1. Au2CuAlTe4 (space group P1): rev-vdW-DF2 (remark: doubtful: it includes the strain energy of another functional's geometry) energy relative to the I-42m ordering 3.994 meV/atom